Simulation summary

InScS2 in R3m | r2SCAN | energy above the hull (EAH) 57 meV per atom | cohesive energy per atom 4.58 eV per atom | mass per unit volume 4.09 g/cm3